First-principles data

When In on Cd's site in Mg6CdZnO8 (space group P4/mmm) is calculated with DD-RSH-CAM (remark: further charges may be stable), the donor level (0/1+) above E$_{v}$ is 4.57 eV and the donor ionization energy (0/1+) is 0.02 eV. We ran r2SCAN with HSE06 band edges on the Ge$_{\mathrm{N}}$ defect in Sr$_{7}$GeN$_{6}$ (space group Pbcn) (Wyckoff 8d, x = 0.04, y = 0.4, z = 0.36) (remark: further charges may be stable) and found that its triple donor level (2+/3+) above E$_{v}$ is 0.36 eV, its triple donor level (2+/3+) below E$_{c}$ is 1.79 eV, its acceptor ionization energy (1-/0) is 1.50 eV and its acceptor level (1-/0) below E$_{c}$ is 0.65 eV. When P$_{\mathrm{In}}$-Se$_{\mathrm{P}}$ in InP (indium phosphide) is calculated with r2SCAN meta-GGA (remark: at or just beyond a band edge in HSE06), the triple donor level (2+/3+) above E$_{v}$ is -0.30 eV. We ran r2SCAN+rVV10 with HSE06 band edges on the N$_{\mathrm{Se}}$ defect in Zn$_{2}$TeSe (space group R3m) and found that its acceptor ionization energy (1-/0) is 0.06 eV and its acceptor level (1-/0) below E$_{c}$ is 1.48 eV. When the La$_{\mathrm{i}}$ defect in orthorhombic lanthanum yttrium oxide (space group Pnma) is calculated with DD-RSH-CAM, the triple donor level (2+/3+) above E$_{v}$ is 4.98 eV, the triple donor level (2+/3+) below E$_{c}$ is 2.65 eV, the acceptor ionization energy (1-/0) is 5.42 eV, the acceptor level (1-/0) below E$_{c}$ is 2.22 eV, the transition level (3-/1-) above E$_{v}$ is 6.08 eV and the transition level (3-/1-) below E$_{c}$ is 1.56 eV. We ran r2SCAN with HSE06 band edges on the V$_{\mathrm{Ta}}$ defect in BaTa$_{2}$O$_{6}$ (barium metatantalate) (space group P$\bar{3}$1m) and found that its triple donor level (2+/3+) above E$_{v}$ is 0.25 eV, its triple donor level (2+/3+) below E$_{c}$ is 5.68 eV, its acceptor ionization energy (1-/0) is 1.96 eV, its acceptor level (1-/0) below E$_{c}$ is 3.97 eV, its double acceptor level (2-/1-) above E$_{v}$ is 2.72 eV and its double acceptor level (2-/1-) below E$_{c}$ is 3.21 eV. When Bi on F's site in BaMgBiF (space group P4/nmm) is calculated with r2SCAN+rVV10 with HSE06 band edges, the double donor level (1+/2+) above E$_{v}$ is 0.45 eV, the double donor level (1+/2+) below E$_{c}$ is 1.05 eV, the donor level (0/1+) above E$_{v}$ is 0.58 eV, the donor ionization energy (0/1+) is 0.92 eV, the acceptor ionization energy (1-/0) is 1.15 eV and the acceptor level (1-/0) below E$_{c}$ is 0.35 eV. We ran HSE06 hybrid DFT on the Br$_{\mathrm{Se}}$ defect in SrTeSe$_{2}$ (space group Pm) (2c site (0.51, 0.25, 0.14)) and found that its donor level (0/1+) above E$_{v}$ is 0.94 eV and its donor ionization energy (0/1+) is 0.00 eV.